La2Ni3ZnSn4 (P-4m2) / r2SCAN meta-GGA / g(EF): 0.46 per eV per atom
GeSiO4 (No. 152), vanadium substituting for Ge / HSE06 hybrid DFT / (+/0) CTL above the VBM: 2.93 eV / (+/0) CTL below the CBM: 3.58 eV / (0/−) CTL above the VBM: 4.70 eV / (0/−) CTL below the CBM: 1.80 eV
orthorhombic barium germanate / r2SCAN meta-GGA / elastic compliance constant s11 at T = 0 K: 14.6 1/TPa / elastic compliance constant s22 at T = 0 K: 14.9 1/TPa / elastic compliance constant s33 at T = 0 K: 15.6 1/TPa / elastic compliance constant s12 at T = 0 K: -6.00 1/TPa / elastic compliance constant s13 at T = 0 K: -3.31 1/TPa / elastic compliance constant s23 at T = 0 K: -3.96 1/TPa
Na2CoHfF8 (No. 65) / r2SCAN+U / volume per atom: 13.8 Å3/atom
SrCa2S3 (Immm) / r2SCAN meta-GGA / average QTAIM atomic volume of Sr: 18.1 Å^3 / average QTAIM atomic volume of Ca: 13.7 Å^3 / average QTAIM atomic volume of S: 34.1 Å^3
PbB5O7F3 (No. 36) / r2SCAN meta-GGA / me*: 3.30 m₀
Mg2ZnN2 (I4/mmm), electrons / r2SCAN + SOC (remark: The undoped crystal's own electrons and holes change the coefficient by 10 μV/K or more up to 10¹⁸ per cm³ at 600 K and up to 10¹⁹ at 900 K, and the second set's often at heavier doping and lower temperature too. Those values hang on the gap, and on giving electrons and holes the same relaxation time. r2SCAN usually makes a gap too narrow. HSE06 gives these bands a gap of 1.33 eV) / max. power factor/τ (T = 300 K): 12 ×10¹⁰ W/(m K² s) / max. power factor/τ (T = 600 K): 32 ×10¹⁰ W/(m K² s) / max. power factor/τ (T = 900 K): 55 ×10¹⁰ W/(m K² s)
full-Heusler Fe2NbAl (Fm-3m) / r2SCAN meta-GGA / B/G: 1.54 / longitudinal speed of sound: 7.48 km/s / S-wave velocity VS: 4.42 km/s / average sound speed v_avg: 4.90 km/s / TD: 625 K / minimum lattice contribution to the thermal conductivity: 1.7 W/(m K)
SrLa2Pd2 (P4/mbm) / r2SCAN meta-GGA / La 5d electron count per atom (filled states): 2.2 / lanthanum 5d band centre (filled states only, Fermi level at zero): -1.84 eV / La 4f electron count per atom (filled states): 0.1 / lanthanum 4f band centre (filled states only, Fermi level at zero): -1.96 eV / Pd 4d electron count per atom (filled states): 9.3 / palladium 4d band centre (filled states only, Fermi level at zero): -3.24 eV
Sc3CuN (No. 74) / r2SCAN meta-GGA (remark: metallic, and in good metals electrons carry most of the heat) / B/G: 1.75 / longitudinal speed of sound: 6.91 km/s / S-wave velocity VS: 3.94 km/s / average sound speed v_avg: 4.37 km/s / TD: 514 K / minimum lattice contribution to the thermal conductivity: 1.3 W/(m K)
LaRh3 (R-3m) / r2SCAN meta-GGA / D_calc: 10.3 g/cm3
CrNbN (P4/nmm) / DFT (PBEsol) / total magnetic moment per atom: 0.00 μB/atom
SrLaAl4 (No. 216) / r2SCAN meta-GGA / average Bader charge of Sr: 1.18 e / average Bader charge of La: 1.12 e / average Bader charge of Al: -0.57 e
Sb2S2O9 (No. 2), temperature: 300 / Boltzmann equation in PET-MAD, on a structure that the potential relaxed and DFT didn't / mode-averaged relative phonon linewidth ⟨Γ/ω⟩ (MLFF + BTE, 300 K): 17.20 %
Ca4SiAs (No. 123) / r2SCAN meta-GGA / Si 3p electron count per atom (filled states): 4.5 / silicon 3p band centre (filled states only, Fermi level at zero): -1.84 eV / As 4s electron count per atom (filled states): 1.8 / arsenic 4s band centre (filled states only, Fermi level at zero): -11.14 eV / As 4p electron count per atom (filled states): 5.0 / arsenic 4p band centre (filled states only, Fermi level at zero): -3.13 eV
KTlCrO4 (Cmcm) / r2SCAN shifted to the HSE06 gap / refractive index in the long-wavelength limit: 2.07 / high-frequency dielectric constant: 4.29 / index of refraction n for 589 nm light: 2.21 / birefringence Δn at long wavelengths: 0.052 / double refraction for 589 nm light: 0.098 / reciprocal dispersive power: 8.2